crystal & symmetry & system & theory & remark & result \\
\hline
Mg-In-Sn compound Mg$_{6}$In$_{5}$Sn & Cmmm & - & DFT-r2SCAN & - & interband ε$_{2}$ at 3 eV 8.7; interband ε$_{2}$ at 5 eV 1.4 \\
AlVO4 & Cmcm & electrons & r²SCAN + spin-orbit coupling & - & thermopower at 600 K for a doping level of 1e+18 cm⁻³ -877 μV/K; thermopower at 600 K for a doping level of 1e+19 cm⁻³ -678 μV/K; thermopower at 600 K for a doping level of 1e+20 cm⁻³ -480 μV/K; thermopower at 600 K for a doping level of 1e+21 cm⁻³ -282 μV/K \\
MnSb$_{4}$O$_{6}$Cl$_{2}$ & P2$_{1}$2$_{1}$2$_{1}$ & - & r²SCAN+U & - & per-atom electron population of the occupied O(2p) states 5.1; centroid of the occupied O 2p PDOS (E$_{VBM}$ = 0) -3.61 eV; per-atom electron population of the occupied Cl(3p) states 5.6; centroid of the occupied Cl 3p PDOS (E$_{VBM}$ = 0) -2.11 eV \\
KNbTe2 & P63/mmc & - & DFT-PBEsol & - & conduction-band effective mass 0.69 mₑ \\
Er$_{2}$SiO$_{4}$S & Cmce & at 600 K & DFT-r2SCAN & - & lattice contribution to the thermal conductivity along a within one grain of size 100 nm 1.7 W/(m·K); b-axis lattice thermal conductivity of a single 100 nm grain 1.4 W/(m·K); lattice thermal conductivity κ$_{L}$ of an individual 100 nm crystallite along the c axis 1.8 W/(m·K) \\
sinoite (Si$_{2}$N$_{2}$O) & - & defect pair of a boron-for-silicon substitution and a fluorine-for-oxygen substitution & DFT-HSE06 & B_Si–F_O(-2) is lower with its parts further apart; the host may rearrange around B_Si–F_O(-2) & metastable charge-state transition level (-1/-2) referenced to the VBM 5.65 eV; metastable charge-state transition level (-1/-2) under the CBM 0.96 eV \\
BiLaO$_{2}$S & P2$_{1}$/m & - & DFT-r2SCAN & - & ion-clamped dielectric constant 5.91; ε$_{ionic}$ 22.2; optical refractive index 2.43; linear birefringence 0.116; below-bandgap Fresnel reflectance 0.174; electronic polarizability volume 15.1 Å³ per formula unit \\
Ba3Mn2ScO9 & P-3m1 & - & r²SCAN+U & - & CIE L* 54; a* (CIELAB colour) 1; b* 7; C* (CIELAB color) 7 \\
rhombohedral Ti$_{2}$O$_{3}$(0001) on top of cubic SrO(100) & - & - & r²SCAN+rVV10 & this method failed a lab check: work of separation & work of separation (WoS) 1.85 J m⁻² \\
Sc5Zr3 & Pmn21 & - & DFT-r2SCAN & - & electron count per formula unit in the interstitial region 0.18 \\
bct In(001) on top of cubic AlP(110) & - & - & r²SCAN+rVV10 & - & shortest interfacial contact distance 2.62 Å; interface dipole potential -0.85 eV \\
SnAgGe$_{2}$Se$_{4}$ & Fmm2 & - & DFT-r2SCAN & - & unscreened free-carrier plasma energy ħω_p 3.08 eV; minimum principal-axis bare plasma energy ħω_p,min 2.91 eV; lowest plasmon excitation energy 16.62 eV; opaque-surface solar absorptance α$_{sol}$ 51 %; T$_{lum}$ (film thickness 10 nm) 20 %; width of the hyperbolic region 0.00 eV \\